Calculated properties

r2SCAN+rVV10 gives BaBi₃ in C2/m a bulk modulus K of 31 GPa. PET-OMAD-S (machine-learned potential) predicts that BaHfN2 in P4/nmm has a bulk modulus K of 108 GPa. r²SCAN predicts that Lu₂ZrO₅ in C2/m has a bulk modulus K of 163 GPa. r²SCAN gives Hf9Mo4B in P63/mmc a bulk modulus K of 151 GPa.